DFT results

With DFT (r2SCAN), we obtain for the (110) surface of Mn2Cu (I4/mmm) a surface energy σ of 1.72 J m⁻².
Calculations on Hg2Ga4GeSiP8(10-1) (P2, no. 3) with DFT (r2SCAN) yield a surface energy σ of 0.74 J m⁻².
With DFT (r2SCAN), we obtain for the (10-11) surface of Na2Se2 (P63/mmc) a surface energy σ of 0.35 J m⁻².
With DFT (r2SCAN), we obtain for Y4Al4O11(1-12) (P1, no. 1) a surface energy σ of 1.53 J m⁻².